Calculated properties

With HSEsol, we obtain for a (010) slab of monoclinic Hg3SSe2 in Cc, #9 (12.8 Å film) (remark: doubtful: it includes the strain energy of another functional's geometry) a surface energy γ of 0.22 J m-2.
Calculations on a (100) slab of tetragonal CdMgO4Zn2 in I-4m2, #119 (8.8 Å film) with HSE yield a surface energy γ of 0.57 J m-2.
With PET-OMat-S (machine-learned potential), we obtain for the (11-20) surface of Fe3Co2Ni2 in R3m (6.2 Å film) a surface energy γ of 2.36 J m-2.
Calculations on a (010) slab of orthorhombic S5Ti in Cmcm, #63 with r2SCAN+D4 yield a surface energy γ of 0.13 J m-2.